Calculated properties

Calculations on Ni4GeSi3 (Pm) with SevenNet-0 (machine-learned potential) yield a unit cell volume (8 atoms) of 100.5 Å³.
With r2SCAN, we obtain for Y2FeRh4B4 (Fmmm) a unit cell volume of 568.9 Å³ and a number of formula units Z of 4.
With LDA, we obtain for TaPt2 (I4/mmm) a unit cell volume (Z = 2) of 93.77 Å³.
Calculations on In3Al3PSb5 (P3m1) with PET-MAD-S 1.6 (machine-learned potential) yield a unit cell volume (12 atoms) of 366.4 Å³.
With r2SCAN, we obtain for CaIrP (P2_13) a unit cell volume of 236.4 Å³, a number of atoms in the cell of 12 and a volume per atom of 19.70 Å³.
Calculations on RbSiF5 (Pc) with PBE0 yield a unit cell volume (Z = 4) of 424.2 Å³.
With MACE-MPA-0+D3(BJ) (machine-learned potential), we obtain for Ga2AlBN4 (Pmm2) a unit cell volume (Z = 1) of 93.64 Å³.
Calculations on tungsten with PBE yield a unit cell volume (2 atoms) of 32.26 Å³ and a volume per atom of 16.13 Å³.
With r2SCAN, we obtain for chalcopyrite zinc germanium phosphide a unit cell volume (16 atoms) of 318.7 Å³ and a volume per atom of 19.92 Å³.
Calculations on NaHg2GaS4 (Fmm2) with PBEsol yield a unit cell volume (32 atoms) of 771.5 Å³.
Calculations on MgAlAsSe (P3m1) with HSE06 yield a unit cell volume (Z = 1) of 88.92 Å³.
Calculations on Ga2NSb (P3m1) with LDA yield a unit cell volume (Z = 1) of 73.85 Å³ and a volume per atom of 18.46 Å³.